Simulation summary

orthorhombic HfIn4Sc3 [#51] | r2SCAN meta-GGA | energy above hull: 43 meV/atom | cohesive energy: 3.94 eV/atom | states at Fermi level: 0.52 per eV per atom | unenhanced Sommerfeld coefficient: 9.92 mJ/(mol K²) | density: 7.26 g/cm³ | formation energy with spin-orbit coupling: -0.443 eV/atom
tetragonal Ag8BaPd4 [#139] | r2SCAN meta-GGA | energy above hull: 21 meV/atom | cohesive energy: 3.37 eV/atom | states at Fermi level: 0.29 per eV per atom | unenhanced Sommerfeld coefficient: 9.0 mJ/(mol K²) | density: 9.73 g/cm³
Ta2VRu [P4/mmm] | r2SCAN meta-GGA | energy above hull: 0.0 meV/atom | cohesive energy: 7.07 eV/atom | states at Fermi level: 0.43 per eV per atom | unenhanced Sommerfeld coefficient: 4.08 mJ/(mol K²) | density: 13.7 g/cm³ | formation energy with spin-orbit coupling: -0.363 eV/atom
monoclinic Ba4PdPt [#12] | r²SCAN+rVV10 | energy above hull: 4 meV/atom | cohesive energy: 3.79 eV/atom | states at Fermi level: 0.45 per eV per atom | unenhanced Sommerfeld coefficient: 6.30 mJ/(mol K²) | density: 5.25 g/cm³ | formation energy with spin-orbit coupling: -0.516 eV/atom
tetragonal AsPd5Pt [#123] | r2SCAN meta-GGA | energy above hull: 19 meV/atom | cohesive energy: 4.37 eV/atom | states at Fermi level: 0.53 per eV per atom | unenhanced Sommerfeld coefficient: 8.75 mJ/(mol K²) | density: 12.16 g/cm³ | formation energy with spin-orbit coupling: -0.216 eV/atom
hexagonal GeRhTi [#189] | r2SCAN meta-GGA | energy above hull: 22 meV/atom | cohesive energy: 5.48 eV/atom | states at Fermi level: 0.83 per eV per atom | unenhanced Sommerfeld coefficient: 5.88 mJ/(mol K²) | density: 8.21 g/cm³
tetragonal PSiTa4 [#124] | r2SCAN meta-GGA | energy above hull: 71 meV/atom | cohesive energy: 7.29 eV/atom | states at Fermi level: 0.59 per eV per atom | unenhanced Sommerfeld coefficient: 8.40 mJ/(mol K²) | density: 13.79 g/cm³ | formation energy with spin-orbit coupling: -0.661 eV/atom
tetragonal B3Cr5 [#140] | r2SCAN meta-GGA | energy above hull: 39 meV/atom | cohesive energy: 4.78 eV/atom | states at Fermi level: 0.70 per eV per atom | unenhanced Sommerfeld coefficient: 13.12 mJ/(mol K²) | density: 6.73 g/cm³
MoIr2Al8 [Immm] | r2SCAN meta-GGA | energy above hull: 12 meV/atom | cohesive energy: 5.06 eV/atom | states at Fermi level: 0.12 per eV per atom | unenhanced Sommerfeld coefficient: 3.2 mJ/(mol K²) | density: 6.97 g/cm³ | formation energy with spin-orbit coupling: -0.631 eV/atom
tetragonal AuNNiSr2 [#123] | r2SCAN meta-GGA | energy above hull: 35 meV/atom | cohesive energy: 3.97 eV/atom | states at Fermi level: 0.46 per eV per atom | unenhanced Sommerfeld coefficient: 5.40 mJ/(mol K²) | density: 7.12 g/cm³ | formation energy with spin-orbit coupling: -0.675 eV/atom
monoclinic MgP6Sc5 [#12] | r2SCAN meta-GGA | energy above hull: 76 meV/atom | cohesive energy: 4.97 eV/atom | states at Fermi level: 0.21 per eV per atom | unenhanced Sommerfeld coefficient: 5.9 mJ/(mol K²) | density: 3.18 g/cm³
tetragonal MgRhSrZn2 [#123] | r2SCAN meta-GGA | energy above hull: 87 meV/atom | cohesive energy: 2.68 eV/atom | states at Fermi level: 0.40 per eV per atom | unenhanced Sommerfeld coefficient: 4.70 mJ/(mol K²) | density: 5.01 g/cm³